Computed values

S1 Te2 Zn3 (space group Cmc21, no. 36) | DD-RSH-CAM with spin-orbit coupling | calculated band gap 2.82 eV
Cl2 Hg1 Pb2 Te2 (space group C2/m, no. 12) | GLLB-SC | calculated smallest direct gap 2.217 eV
Ba2SnP2 (space group P21/c) | r2SCAN+rVV10 | mean Bader charge (Ba) 1.33 e | mean Bader charge (Sn) 0.20 e | mean Bader charge (P) -1.42 e
Au1 I4 O12 Rb1 (space group C2, no. 5) | DFT (r2SCAN) | elastic constant (C11) 49.1 GPa | elastic constant (C12) 10.7 GPa | elastic constant (C13) 8.8 GPa | elastic constant (C22) 26.3 GPa | elastic constant (C23) 15.4 GPa | elastic constant (C33) 51.5 GPa